Calculated properties

PBE gives RuHfPb2O6 (Fm-3m) a cell volume V (40 atoms) of 534.6 Å³. LDA gives Al2CO (R-3m) a cell volume V (hexagonal axes) of 230.5 Å³ and a number of formula units Z of 6. PBEsol gives Sn5SSe3Te (I4mm) a cell volume V of 540.4 Å³ and a number of formula units Z of 2. r2SCAN predicts that GaInTa4 (C2/m) has a cell volume V of 216.7 Å³ and a number of atoms in the cell of 12. optB88-vdW predicts that CdPb3Se3Te (R3m) has a cell volume V (hexagonal axes, 24 atoms) of 723.6 Å³. r2SCAN gives PbRa2TeO6 (R-3) a cell volume V (hexagonal axes) of 503.1 Å³ and a number of atoms in the cell of 30. r2SCAN predicts that LuBiO3 (R3c) has a cell volume V (hexagonal axes) of 457.5 Å³ and a number of formula units Z of 6. r2SCAN gives Ti6O (P-31m) a cell volume V (7 atoms) of 106.6 Å³ and a volume per atom of 15.23 Å³.